Computed values

According to r2SCAN with HSE06 band edges, N_O in double perovskite MoMgBa2O6 (remark: further charges may be stable) has a number of unpaired electrons per defect of charge +3 of 0.00, a number of unpaired electrons per defect of charge +2 of 1 and a number of unpaired electrons per defect of charge -1 of 0.00.